{"compound": "ordered Hf0.5Zr0.5O2", "space_group": "#14", "method": "LDA", "volume of the conventional unit cell (12 atoms) [Å³]": 147.2}
{"compound": "hexagonal germanium(IV) oxide", "method": "MACE-MPA-0 (machine-learned potential)", "cell volume V (9 atoms) [Å³]": 129.3}
{"compound": "NaRu2As2", "space_group": "#139", "method": "rev-vdW-DF2", "cell volume V [Å³]": 180.3, "number of atoms in the cell": 10, "volume per atom [Å³]": 18.03}
{"compound": "ordered Ba0.5Sr0.5TiO3", "space_group": "#107", "method": "rigid-ion Morse (force field)", "remark": "doubtful", "volume of the unit cell (20 atoms) [Å³]": 249.3}
{"compound": "Hg3Cd4Te6I2", "space_group": "P3m1", "method": "r2SCAN+rVV10", "cell volume V (Z = 1) [Å³]": 532.2}
{"compound": "Y6AgAl", "space_group": "#139", "method": "r2SCAN", "volume of the conventional unit cell [Å³]": 458.6, "number of formula units Z": 2}
{"compound": "Ti2NbC3", "space_group": "#62", "method": "r2SCAN", "volume of the unit cell [Å³]": 252.7, "number of atoms in the cell": 24}
{"compound": "HgMn5Se2Te4", "space_group": "#156", "method": "LDA", "conventional cell volume (12 atoms) [Å³]": 341.2}